| formula | symmetry | case | expt. | method | remark | result |
|---|---|---|---|---|---|---|
| BaSrMgSb2 | #36 | - | - | r2SCAN+rVV10 | - | mean Bader charge on barium atoms 1.34 e; mean Bader charge on strontium atoms 1.37 e; mean Bader charge on magnesium atoms 1.50 e; mean Bader charge on antimony atoms -2.10 e |
| Ge2ON2 | #36 | - | - | r2SCAN meta-GGA | - | mean Bader charge on germanium atoms 2.29 e; mean Bader charge on oxygen atoms -1.30 e; mean Bader charge on nitrogen atoms -1.64 e |
| thortveitite-type Mg2As2O7 | C2/m | (110) surface, ending in 2 O over Mg | - | r2SCAN meta-GGA | - | mean in-plane tensile surface stress 1.7 N/m |
| K3LaPu2S6 | C2/m | - | - | r2SCAN+rVV10 | - | electron band mass 11.00 m₀ |
| NaMgHgF5 | C2/c | - | - | r2SCAN meta-GGA | - | E above hull 88 meV atom⁻¹; atomization energy per atom 3.67 eV per atom; D_calc 4.91 g/cc; formation energy with SOC -2.707 eV per atom |
| SnO2 | C2/m | - | SnO2 (rutile, P42/mnm): highest zone-centre phonon = 776 cm⁻¹ (B2g Raman) | r2SCAN meta-GGA | without LO-TO splitting | highest-frequency Γ mode without LO–TO splitting 756 cm⁻¹ |
| SrV3O8 | P21/m | - | - | HLE16 | - | max. atomic spin moment ms 1.297 μB |
| Al2IrO6 | #5 | - | - | r2SCAN meta-GGA | - | maximum atomic magnetic moment μ_max 1.00 μB; magnetization 0.00 T; energy of the lowest non-ferromagnetic order relative to the ferromagnetic state -104.9 meV per magnetic atom |
| In2Al2BP5 | #8 | -1.2% biaxial strain parallel to (010) | - | evGW0@r2SCAN | - | calculated energy gap 1.49 eV |
| Te2O3F2 | #2 | substitutional nitrogen on the oxygen site, Wyck. 2i, x/a = 0.39, y/b = 0.15, z/c = 0.07 | - | HSE06 hybrid DFT | - | (+/0) defect level above the top of the valence band 1.31 eV; (+/0) defect level below the bottom of the conduction band 3.35 eV; (0/−) defect level above the top of the valence band 1.44 eV; (0/−) defect level below the bottom of the conduction band 3.22 eV |
| ScIrPtGa | #47 | - | - | r2SCAN meta-GGA | - | per-atom electron population of the occupied Ga(4s) states 1.2; gallium 4s band centre (filled states only, Fermi level at zero) -7.68 eV; per-atom electron population of the occupied Ga(4p) states 2.3; gallium 4p band centre (filled states only, Fermi level at zero) -4.30 eV |
| Na3P3O9·6H2O | #2 | - | - | r2SCAN+rVV10 | - | ⟨V_Bader⟩(Na) 8.2 Å³; ⟨V_Bader⟩(H) 2.0 Å³; ⟨V_Bader⟩(P) 3.0 Å³; ⟨V_Bader⟩(O) 17.9 Å³ |
| Cu2Mg2Hg3CdGa2Te10 | #5 | - | - | r2SCAN+rVV10 | - | a-axis lattice thermal conductivity at 300 K (r2SCAN, phonon BTE) 1.23 W m⁻¹ K⁻¹; b-axis lattice thermal conductivity at 300 K from the Boltzmann transport equation with r2SCAN 0.64 W m⁻¹ K⁻¹; c-axis phonon thermal conductivity κph at T = 300 K (Boltzmann transport equation, r²SCAN meta-GGA) 1.23 W m⁻¹ K⁻¹; cutoff MFP giving half of the total lattice thermal conductivity at 300 K by the BTE with the r2SCAN meta-GGA 24.0 nm; direction-averaged phonon thermal conductivity of the isotopically pure crystal at 300 K from the Boltzmann transport equation with r2SCAN 1.04 W m⁻¹ K⁻¹; four-phonon contribution to the total scattering rate of heat-carrying phonons at 300 K (dispersion-corrected r2SCAN) 25 % |
| Ba2AuI3 | P21/m | (001) surface | - | r2SCAN meta-GGA | - | specific surface energy 0.22 J m-2 |
| K5TaO4Cl2 | #38 | - | - | r2SCAN + SOC | - | spin splitting of the valence band 0.00 meV; conduction band spin-splitting energy 0.00 meV |
| sillenite-type Bi12GeO20 | - | - | refractive index = 2.5476 (sillenite, single crystal, at 632.8 nm) | r2SCAN meta-GGA | - | Kurtz–Perry effective second-harmonic generation coefficient dKP 3.65 pm/V; largest nonlinear optical coefficient d with fundamental and second harmonic polarised in the same direction 4.99 pm/V; refractive index (RI) 2.384; Miller δ 0.036 pm/V |
| Nb3TeI3Cl4 | #156 | - | - | r2SCAN + SOC | - | spin splitting of the valence band 0.00 meV; conduction band spin-splitting energy 2 meV; conduction-band spin-splitting constant α 0.07 eV Å |
| Os2Si | #55 | - | - | r2SCAN meta-GGA | - | D_calc 16.98 g/cc; atomization energy per atom 7.17 eV per atom; density of states at the Fermi level 0.393 per eV per atom |
| ErCuAs2 | #129 | - | - | r2SCAN meta-GGA | - | ħω_p (intraband, unscreened) 5.40 eV; lowest bare plasma energy over all polarisations 1.29 eV; ħω of the lowest plasmon 17.38 eV; solar-weighted absorptance of an optically thick sample 46 %; light transmittance τv of a 10 nm layer 37 %; width of the energy range where the principal components of Re ε differ in sign 0.96 eV |
| AlSnSe2 | #140 | - | - | HSE06 + SOC | - | undoped electrical conductivity over relaxation time at 300 K 260 ×10¹⁸ per Ω m s; undoped electrical conductivity over relaxation time at 600 K 260 ×10¹⁸ per Ω m s; undoped electrical conductivity over relaxation time at 900 K 260 ×10¹⁸ per Ω m s |
| GaAl3N4 | Pmn21 | - | - | r2SCAN meta-GGA | - | Vzz at the Ga nucleus 1.07 ×10²¹ V/m²; ηQ(Ga) 0.06; magnitude of the Ga quadrupole coupling constant 4.43 MHz; maximum gallium nuclear quadrupole resonance (NQR) frequency 2.22 MHz |
| Cs6Br2Cl3F | #12 | - | - | r2SCAN+rVV10 | - | hole eff. mass (b direction) 4.6 m₀; valence-band hole effective mass at an angle of 9° to c 5.3 m₀; mh* (9° from a*) 12 m₀ |
| orthorhombic SiSe2 | - | - | - | r2SCAN+rVV10 and r2SCAN | - | average energy of the polar longitudinal-optic modes 53 meV |
| La3BO3N2 | #62 | nitrogen monovacancy, Wyckoff 4c, x = 0.24, y = 0.25, z = 0.3, in the chemical potential limit that most favors the defect | - | r2SCAN with HSE06 band edges | further charges may be stable | formation energy (EF = Eg/2) -0.23 eV |